Computed values

When the complex formed by calcium replacing aluminum and zinc replacing aluminum in alpha-aluminium oxide is calculated with PBE0, the acceptor ionization energy (-1/0) is 1.69 eV and the E(-2/-1) - E_VBM is 2.29 eV.